{"formula": "AlAsP (P fraction 0.625)–AlP heterointerface grown on Al0.9375Ga0.0625P(001)", "xc": "HSE06 + SOC", "electron barrier from the first layer into the second [eV]": -0.031, "hole barrier from the first layer into the second [eV]": 0.328, "calculated first layer's gap [eV]": 1.951, "calculated second layer's gap [eV]": 2.248}
{"formula": "CdMgSe (Cd fraction 0.125)–ZnSeTe (Te fraction 0.375) heterointerface grown on InP(001)", "xc": "HSE06 + SOC", "electron barrier from the first layer into the second [eV]": -0.064, "hole barrier from the first layer into the second [eV]": -1.246, "calculated first layer's gap [eV]": 3.148, "calculated second layer's gap [eV]": 1.838}
{"formula": "AlGaAs (Al fraction 0.625)–InGaAs (In fraction 0.0625) heterointerface grown on GaAs(001)", "xc": "HSE06 + SOC", "electron barrier from the first layer into the second [eV]": -0.380, "hole barrier from the first layer into the second [eV]": -0.383, "calculated first layer's gap [eV]": 1.955, "calculated second layer's gap [eV]": 1.191}
{"formula": "GaSb–AlAsSb (Sb fraction 0.875) heterointerface grown on InAs(110)", "xc": "HSE06 + SOC", "electron barrier from the first layer into the second [eV]": 0.338, "hole barrier from the first layer into the second [eV]": 0.531, "calculated first layer's gap [eV]": 0.619, "calculated second layer's gap [eV]": 1.487}